Simulation summary

At the DFT (r2SCAN) level, TiW [P21/m, monoclinic] shows a second-order elastic constant C11 of 275 GPa, a second-order elastic constant C12 of 138 GPa, a second-order elastic constant C13 of 160 GPa, a second-order elastic constant C22 of 273 GPa and a second-order elastic constant C33 of 262 GPa.
At the DFT (r2SCAN) level, Sc3AuGa3 [Imm2, orthorhombic] shows a second-order elastic constant C11 of 99.1 GPa, a second-order elastic constant C12 of 68.3 GPa, a second-order elastic constant C13 of 59.9 GPa, a second-order elastic constant C22 of 174 GPa, a second-order elastic constant C23 of 60.7 GPa and a second-order elastic constant C33 of 200 GPa.
According to DFT (r2SCAN), V9Mn2 [C2/m] has a second-order elastic constant C46 of -33.5 GPa.
According to DFT (r2SCAN), Mg2CrIr5B2 [P4/mbm, tetragonal] has a second-order elastic constant C11 of 359 GPa, a second-order elastic constant C12 of 175 GPa, a second-order elastic constant C13 of 140 GPa, a second-order elastic constant C33 of 468 GPa, a second-order elastic constant C44 of 123 GPa and a second-order elastic constant C66 of 106 GPa.
According to r2SCAN and HSE06, Y6FeSi2S14 [P3, trigonal] has a second-order elastic constant C11 of 117 GPa, a second-order elastic constant C12 of 52.0 GPa, a second-order elastic constant C13 of 58.8 GPa, a second-order elastic constant C33 of 79.8 GPa, a second-order elastic constant C44 of 44.0 GPa and a second-order elastic constant C14 of -1.4 GPa.
According to DFT (r2SCAN), ordered Zr0.5Ti0.5Sb0.5As0.5 [P63mc, hexagonal] has a second-order elastic constant C11 of 171 GPa, a second-order elastic constant C12 of 72.1 GPa, a second-order elastic constant C13 of 86.5 GPa, a second-order elastic constant C33 of 183 GPa and a second-order elastic constant C44 of 107 GPa.
According to r2SCAN+rVV10, rubidium tetrachlorocuprate (Rb2CuCl4) [Cmce, orthorhombic] has a second-order elastic constant C11 of 50.7 GPa, a second-order elastic constant C12 of 13.7 GPa, a second-order elastic constant C13 of 13.7 GPa, a second-order elastic constant C22 of 35.2 GPa, a second-order elastic constant C23 of 10.0 GPa and a second-order elastic constant C33 of 35.2 GPa.
According to DFT (r2SCAN), ZnZr6N3 [P21/m, monoclinic] has a second-order elastic constant C11 of 257 GPa, a second-order elastic constant C12 of 92.6 GPa, a second-order elastic constant C13 of 89.3 GPa, a second-order elastic constant C22 of 320 GPa, a second-order elastic constant C23 of 83.3 GPa and a second-order elastic constant C33 of 243 GPa.
At the DFT (r2SCAN) level, TmFe2Si2 [I4/mmm, tetragonal] shows a second-order elastic constant C11 of 190 GPa, a second-order elastic constant C12 of 118 GPa, a second-order elastic constant C13 of 84.4 GPa, a second-order elastic constant C33 of 258 GPa, a second-order elastic constant C44 of 79.2 GPa and a second-order elastic constant C66 of 104 GPa.
According to r2SCAN+rVV10, LaBi3Te6 [P21/m, monoclinic] has a second-order elastic constant C44 of 10.4 GPa, a second-order elastic constant C55 of 7.7 GPa, a second-order elastic constant C66 of 20.8 GPa, a second-order elastic constant C15 of 1.5 GPa, a second-order elastic constant C25 of 4.2 GPa and a second-order elastic constant C35 of -0.1 GPa.
According to DFT (r2SCAN), LaCuAu [P-6m2, hexagonal] has a second-order elastic constant C11 of 127 GPa, a second-order elastic constant C12 of 99.5 GPa, a second-order elastic constant C13 of 56.7 GPa, a second-order elastic constant C33 of 90.3 GPa and a second-order elastic constant C44 of 20.4 GPa.
According to r2SCAN+rVV10, C8H12Cu2O8P2 [P21/c, monoclinic] has a second-order elastic constant C46 of 0.4 GPa.